Computed values

According to HSE, C8H16Au2N8Ni (C2/m) has a computed E_gap of 2.74 eV.
At the HSE level, KGaSe2 (I4/mcm) shows a computed E_gap of 3.00 eV.